compound & symmetry & theory & mean atomic volume [Å3/atom] \\
\hline
Pr6Fe13Sn & I4/mcm & DFT-r2SCAN & 19.8 \\